Simulation summary

[r²SCAN] Co2OsGe4 [I4_1/a]: total magnetic moment = 0.00 μB per formula unit
[r2SCAN+U+rVV10] Cs2MnI5 [P4/mmm]: total magnetic moment = 4.05 μB per formula unit